Calculated properties

Q: What does PBEsol give for Mn2Co2Pd2GaAl [P-4m2]?
A: The conventional cell volume is 102.5 Å³ and the number of formula units Z is 1.